Simulation summary

Hf$_2$Ga$_7$NaN$_{10}$ (P3m1) / r2SCAN / volumetric mass density: 7.08 g cm⁻³ / E$_{coh}$ per atom: 5.00 eV/atom
Sc₃HgN (Pm3̄m, cubic) / r2SCAN / volumetric mass density: 6.70 g cm⁻³ / energy relative to competing phases: -106 meV per atom / E$_{coh}$ per atom: 4.71 eV/atom / D(E$_F$): 0.16 per eV per atom
AlGaO$_3$ (R3m) / r2SCAN / volumetric mass density: 5.06 g cm⁻³ / E$_{coh}$ per atom: 5.64 eV/atom
Co5B2P (I4/mcm) / r2SCAN / volumetric mass density: 7.89 g cm⁻³
Hf$_7$Ge$_2$N$_{10}$ (P-3m1) / r2SCAN / volumetric mass density: 11.38 g cm⁻³ / energy relative to competing phases: 185 meV per atom / E$_{coh}$ per atom: 6.71 eV/atom / D(E$_F$): 0.21 per eV per atom
Ti4Mn2O (Fd-3m), no spin / r2SCAN / volumetric mass density: 5.95 g cm⁻³ / E$_{coh}$ per atom: 4.87 eV/atom / D(E$_F$): 0.519 per eV per atom
Ge2S3F2 (P-3c1) / r²SCAN+rVV10 / volumetric mass density: 2.99 g cm⁻³ / energy relative to competing phases: 87 meV per atom / E$_{coh}$ per atom: 3.82 eV/atom
a-Ti$_{0.47}$Zn$_{0.34}$Nb$_{0.19}$O$_{1.755}$ / r²SCAN+rVV10 (remark: a learned potential made the glass) / specific mass: 4.59 g cm⁻³
Nb2Be17 (R-3m) / r2SCAN / volumetric mass density: 3.35 g cm⁻³ / energy relative to competing phases: -34 meV per atom / E$_{coh}$ per atom: 4.29 eV/atom / D(E$_F$): 0.20 per eV per atom [measured: density 3.23 g/cm³ (hR19)]
a-Si$_{0.66}$Al$_{0.19}$Ti$_{0.09}$Mg$_{0.06}$O$_{1.845}$ / a learned potential / specific mass: 2.367 g cm⁻³ / atomic number density: 68.797 atoms/nm³ / coordination number averaged over all cations: 4.107
AlZnPt$_2$ (I4/mmm) / r2SCAN / volumetric mass density: 14.11 g cm⁻³ / energy relative to competing phases: 27 meV per atom / E$_{coh}$ per atom: 4.96 eV/atom / D(E$_F$): 0.20 per eV per atom
MnBi$_3$O$_7$ (Pm) / r²SCAN+U / volumetric mass density: 8.63 g cm⁻³ / energy relative to competing phases: 54 meV per atom
Ni$_4$FeGd (Pmma) / r2SCAN / volumetric mass density: 9.01 g cm⁻³ / energy relative to competing phases: 10 meV per atom / E$_{coh}$ per atom: 4.81 eV/atom / D(E$_F$): 0.59 per eV per atom
Cu$_5$Co (C2/m) / r2SCAN / volumetric mass density: 9.12 g cm⁻³
CaSrBa$_2$Te$_4$ (I4/mmm) / r2SCAN / volumetric mass density: 4.742 g cm⁻³ / mean nearest-neighbor separation: 3.374 angstrom / a: 6.841 angstrom / unit cell dimension c: 13.66 angstrom / average distance between Sr and its 6 nearest neighbours: 3.455 angstrom / average distance between Ca and its 6 nearest neighbours: 3.382 angstrom
ScNi2P2 (Pnma) / r2SCAN / volumetric mass density: 5.26 g cm⁻³ / energy relative to competing phases: 48 meV per atom / E$_{coh}$ per atom: 4.99 eV/atom / D(E$_F$): 0.59 per eV per atom
Fe2Ga2Ge3 (P-4m2) / r2SCAN / volumetric mass density: 6.23 g cm⁻³ / energy relative to competing phases: 70 meV per atom / E$_{coh}$ per atom: 3.80 eV/atom / D(E$_F$): 0.31 per eV per atom
AlNi$_4$La$_2$Si$_3$ (P4mm) / r2SCAN / volumetric mass density: 6.20 g cm⁻³ / energy relative to competing phases: 49 meV per atom / E$_{coh}$ per atom: 5.11 eV/atom / D(E$_F$): 0.80 per eV per atom
La$_5$CsGe$_2$Te$_4$ (P-3m1) / r2SCAN / volumetric mass density: 5.64 g cm⁻³ / energy relative to competing phases: 72 meV per atom / E$_{coh}$ per atom: 4.62 eV/atom
K$_2$S$_2$O$_7$ (C2/c) / r2SCAN / volumetric mass density: 2.58 g cm⁻³ / energy relative to competing phases: -61 meV per atom / E$_{coh}$ per atom: 4.31 eV/atom [measured: density 2.512 g/cm³ (monoclinic)]
AlCuS$_2$ (Pna2$_1$) / r2SCAN / volumetric mass density: 3.49 g cm⁻³ / energy relative to competing phases: 7 meV per atom [measured: AlCuS2 (chalcopyrite, I-42d): density 3.47 g/cm³]
a-In$_{0.18}$Se$_{0.82}$ / r²SCAN+rVV10 (remark: a learned potential made the glass) / gravimetric density: 4.790 g cm⁻³ / modulus of elasticity: 19.403 GPa / ⟨CN⟩: 2.743 / bond length (mean): 2.555 angstrom / E$_{form}$: -0.184 eV/atom
Zn$_3$Hg$_2$CdS$_6$ (P3m1) / r2SCAN / volumetric mass density: 5.538 g cm⁻³ / mean nearest-neighbor separation: 2.408 angstrom / a: 3.967 angstrom / unit cell dimension c: 19.84 angstrom / avg. NN distance at the S site (4 neighbors): 2.451 angstrom
W$_5$Nb$_3$ (Im-3m), -1.2% biaxial strain in the (001) plane / r2SCAN / volumetric mass density: 15.23 g cm⁻³ / mean nearest-neighbor separation: 2.768 angstrom / smallest first-neighbour distance of tungsten: 2.768 angstrom / maximum first-shell bond length around tungsten: 2.768 angstrom / ε$_⊥$ (normal to the (001) plane): 1.020 %
PbRbCl$_3$ (P6$_3$/mmc) / r²SCAN+rVV10 / volumetric mass density: 3.56 g cm⁻³ / energy relative to competing phases: 148 meV per atom / E$_{coh}$ per atom: 3.24 eV/atom
Sc3Hf5 (Pmm2) / r2SCAN / volumetric mass density: 9.25 g cm⁻³
Cu$_3$Te$_2$S (Cmcm) / HSE06 / volumetric mass density: 6.05 g cm⁻³ / energy relative to competing phases: 17 meV per atom
CrBa$_2$O$_4$ (P2$_1$/c) / r2SCAN / volumetric mass density: 5.45 g cm⁻³ / energy relative to competing phases: -26 meV per atom / E$_{coh}$ per atom: 5.49 eV/atom
a-SiO$_x$N$_y$ (O:N = 52:48) / r²SCAN+rVV10 (remark: a learned potential made the glass) / specific mass: 2.77 g cm⁻³
NiNa$_2$O$_3$ (Fddd) / r²SCAN+U / volumetric mass density: 4.29 g cm⁻³ / energy relative to competing phases: 30 meV per atom
In$_9$Se$_8$ (P-6m2) / r²SCAN+rVV10 / volumetric mass density: 5.06 g cm⁻³ / E$_{coh}$ per atom: 3.21 eV/atom / D(E$_F$): 0.253 per eV per atom
amorphous Zr$_{0.79}$Nb$_{0.21}$ alloy / r2SCAN (remark: a learned potential made the glass) / gravimetric density: 6.835 g cm⁻³ / ⟨CN⟩: 12.345 / bond length (mean): 3.165 angstrom / E$_{form}$: 0.146 eV/atom